Computed values

Q: What does r2SCAN+rVV10 with HSE06 band edges give for N incorporated on the Se sublattice in AgCu2NbSe4 (space group P-42m, tetragonal) (remark: further charges may be stable)?
A: The unpaired-electron count n_unp at a net charge of 0 is 1 and the unpaired-electron count n_unp at a net charge of -1 is 0.00.

Q: What does HSE06 give for ZrCl4 (space group P2/c)?
A: The computed minimum direct band gap is 5.14 eV.

Q: What does r2SCAN+rVV10 give for As3Se4 (space group C2/m, monoclinic)?
A: The interband part of Im ε(ω) at a photon energy of 3 eV is 28 and the interband part of Im ε(ω) at a photon energy of 5 eV is 2.7.

Task: estimate the r2SCAN result for Mg7Al22O40 (001) (space group Cm, monoclinic) (remark: may be polar).
Answer: E_surf 2.85 J m-2

Q: What does r2SCAN give for LaYCr2C3 (space group Cm)?
A: The net magnetization is 0.00 Bohr magnetons per atom.

Q: What does r2SCAN give for Sc3GeN (space group Cmcm, orthorhombic)?
A: The V/N is 16.7 Å³ per atom.

Q: What does r2SCAN+rVV10 give for Sr5P8 (space group C2/m)?
A: The 46 component of the elastic stiffness tensor in Voigt notation is 11.8 GPa.

Task: estimate the r2SCAN result for Sr4Mg3Al (space group P4/mmm, tetragonal).
Answer: bulk modulus B_0 23 GPa